MgRhF$_{6}$ [R$\bar{3}$, no. 148] was studied in PBEsol+U, where its high-frequency dielectric constant equals 2.91, its ionic dielectric constant equals 2.64, its n equals 1.71, its n$_{max}$ − n$_{min}$ equals 0.048, its optical reflectivity at photon energies below E$_{g}$ equals 0.068 and its electronic polarisability equals 9.28 Å³ per formula unit.
Within r2SCAN+U and HSE06, Y$_{2}$CrSbO$_{7}$ [Imma, no. 74] is found to have a high-frequency dielectric constant of 4.08, an ionic dielectric constant of 12.4, a n of 2.02, a n$_{max}$ − n$_{min}$ of 0.046, an optical reflectivity at photon energies below E$_{g}$ of 0.114 and an electronic polarisability of 16.0 Å³ per formula unit.
La2GeS5 [P21/c] was studied in r²SCAN, where its high-frequency dielectric constant equals 6.53, its ionic dielectric constant equals 9.05, its n equals 2.56, its n$_{max}$ − n$_{min}$ equals 0.114, its optical reflectivity at photon energies below E$_{g}$ equals 0.191 and its electronic polarisability equals 29.7 Å³ per formula unit.
Within HSE06, NaGdGeO4 [Pnma] is found to have a high-frequency dielectric constant of 3.00, a n of 1.73, a n$_{max}$ − n$_{min}$ of 0.045, an optical reflectivity at photon energies below E$_{g}$ of 0.072 and an electronic polarisability of 9.52 Å³ per formula unit.
CaAgMgF$_{6}$ [P4$_{2}$nm, no. 102] was studied in r2SCAN and HSE06 (remark: has imaginary modes), where its high-frequency dielectric constant equals 2.34, its n equals 1.53, its n$_{max}$ − n$_{min}$ equals 0.025, its optical reflectivity at photon energies below E$_{g}$ equals 0.044, its electronic polarisability equals 9.04 Å³ per formula unit and its highest polar longitudinal optical phonon frequency equals 556 cm-1.
Within HSE06, ErBi$_{2}$O$_{4}$Br [P4/mmm, no. 123] is found to have a high-frequency dielectric constant of 5.12, a n of 2.26, a n$_{max}$ − n$_{min}$ of 0.151, an optical reflectivity at photon energies below E$_{g}$ of 0.150 and an electronic polarisability of 19.0 Å³ per formula unit.
Ca$_{2}$GaNbO$_{6}$ [C2/m, no. 12] was studied in HSE06, where its high-frequency dielectric constant equals 4.16, its n equals 2.04, its n$_{max}$ − n$_{min}$ equals 0.018, its optical reflectivity at photon energies below E$_{g}$ equals 0.117 and its electronic polarisability equals 14.1 Å³ per formula unit.
(UO$_{2}$)$_{2}$(C$_{2}$O$_{4}$)(OH)$_{2}$·2H$_{2}$O [P$\bar{1}$, no. 2] was studied in HSE06, where its high-frequency dielectric constant equals 2.77, its n equals 1.66, its n$_{max}$ − n$_{min}$ equals 0.160, its optical reflectivity at photon energies below E$_{g}$ equals 0.062 and its electronic polarisability equals 22.3 Å³ per formula unit.
Cs$_{3}$OCl [Pnma, no. 62] was studied in r2SCAN and r2SCAN+rVV10, where its high-frequency dielectric constant equals 3.21, its ionic dielectric constant equals 6.01, its n equals 1.79, its n$_{max}$ − n$_{min}$ equals 0.033, its optical reflectivity at photon energies below E$_{g}$ equals 0.081 and its electronic polarisability equals 16.9 Å³ per formula unit.
Within r²SCAN, BaAg$_{2}$GeS$_{4}$ [I$\bar{4}$2m, no. 121] (remark: has imaginary modes) is found to have a high-frequency dielectric constant of 6.00, an ionic dielectric constant of 4.62, a n of 2.45, a n$_{max}$ − n$_{min}$ of 0.218, an optical reflectivity at photon energies below E$_{g}$ of 0.177 and an electronic polarisability of 28.3 Å³ per formula unit.
RbLaSiS$_{4}$ [Pnma, no. 62] was studied in r2SCAN and r2SCAN+rVV10 (remark: has imaginary modes), where its high-frequency dielectric constant equals 4.34, its n equals 2.08, its n$_{max}$ − n$_{min}$ equals 0.239, its optical reflectivity at photon energies below E$_{g}$ equals 0.123, its electronic polarisability equals 23.2 Å³ per formula unit and its highest polar longitudinal optical phonon frequency equals 588 cm-1.
Al$_{4}$C$_{2}$SeS [I$\bar{4}$, no. 82] was studied in HSE06, where its high-frequency dielectric constant equals 6.18, its n equals 2.49, its n$_{max}$ − n$_{min}$ equals 0.069, its optical reflectivity at photon energies below E$_{g}$ equals 0.182 and its electronic polarisability equals 19.1 Å³ per formula unit.
UH12C8O6 [P-1, #2] was studied in r2SCAN and r2SCAN+rVV10, where its high-frequency dielectric constant equals 2.89, its ionic dielectric constant equals 1.31, its n equals 1.70, its n$_{max}$ − n$_{min}$ equals 0.168, its optical reflectivity at photon energies below E$_{g}$ equals 0.067 and its electronic polarisability equals 22.0 Å³ per formula unit.
Within r²SCAN, AuAsO$_{4}$ [I$\bar{4}$, no. 82] is found to have a high-frequency dielectric constant of 4.63, an ionic dielectric constant of 2.17, a n of 2.15, a n$_{max}$ − n$_{min}$ of 0.508, an optical reflectivity at photon energies below E$_{g}$ of 0.133 and an electronic polarisability of 10.6 Å³ per formula unit.
BaBiO(BO$_{3}$) [C2/m, no. 12] was studied in r²SCAN, where its high-frequency dielectric constant equals 3.81, its ionic dielectric constant equals 12.9, its n equals 1.95, its n$_{max}$ − n$_{min}$ equals 0.218, its optical reflectivity at photon energies below E$_{g}$ equals 0.104 and its electronic polarisability equals 12.7 Å³ per formula unit.
Within r²SCAN, La$_{3}$BiO$_{3}$ [C2/m, no. 12] is found to have a high-frequency dielectric constant of 8.90, an ionic dielectric constant of 19.8, a n of 2.98, a n$_{max}$ − n$_{min}$ of 0.726, an optical reflectivity at photon energies below E$_{g}$ of 0.248 and an electronic polarisability of 27.3 Å³ per formula unit.
TiO(SeO$_{4}$) [C2/c, no. 15] was studied in r²SCAN (remark: has imaginary modes), where its high-frequency dielectric constant equals 4.09, its n equals 2.02, its n$_{max}$ − n$_{min}$ equals 0.255, its optical reflectivity at photon energies below E$_{g}$ equals 0.114, its electronic polarisability equals 11.1 Å³ per formula unit and its highest polar longitudinal optical phonon frequency equals 1033 cm-1.
BiCuTe2 [Pnma] was studied in r²SCAN, where its high-frequency dielectric constant equals 19.53.
Within r²SCAN, SrY2Si3O10 [P-1] is found to have a high-frequency dielectric constant of 3.04, an ionic dielectric constant of 6.72, a n of 1.74, a n$_{max}$ − n$_{min}$ of 0.023, an optical reflectivity at photon energies below E$_{g}$ of 0.074 and an electronic polarisability of 19.9 Å³ per formula unit.
Within r²SCAN, ZnBeSe$_{2}$ [P$\bar{4}$m2, no. 115] is found to have a high-frequency dielectric constant of 5.97, an ionic dielectric constant of 2.65, a n of 2.44, a n$_{max}$ − n$_{min}$ of 0.023, an optical reflectivity at photon energies below E$_{g}$ of 0.176 and an electronic polarisability of 11.8 Å³ per formula unit.
Within r2SCAN+rVV10 and HSE06, MnInAlSe$_{4}$ [I$\bar{4}$, no. 82] is found to have a high-frequency dielectric constant of 5.75, an ionic dielectric constant of 2.85, a n of 2.40, a n$_{max}$ − n$_{min}$ of 0.005, an optical reflectivity at photon energies below E$_{g}$ of 0.169 and an electronic polarisability of 27.1 Å³ per formula unit.
Within r²SCAN, Li3LaBi2 [P-3m1] is found to have a high-frequency dielectric constant of 14.4, an ionic dielectric constant of 14.4, a n of 3.79, a n$_{max}$ − n$_{min}$ of 0.017, an optical reflectivity at photon energies below E$_{g}$ of 0.340 and an electronic polarisability of 28.8 Å³ per formula unit.
Bi(HSeO$_{3}$)(SeO$_{3}$) [Cc, no. 9] was studied in r2SCAN and r2SCAN+rVV10, where its high-frequency dielectric constant equals 3.78, its ionic dielectric constant equals 10.1, its n equals 1.95, its n$_{max}$ − n$_{min}$ equals 0.194, its optical reflectivity at photon energies below E$_{g}$ equals 0.103 and its electronic polarisability equals 16.2 Å³ per formula unit.
As2SO6 [P21212] was studied in HSE06, where its high-frequency dielectric constant equals 3.16, its n equals 1.78, its n$_{max}$ − n$_{min}$ equals 0.172, its optical reflectivity at photon energies below E$_{g}$ equals 0.078 and its electronic polarisability equals 12.5 Å³ per formula unit.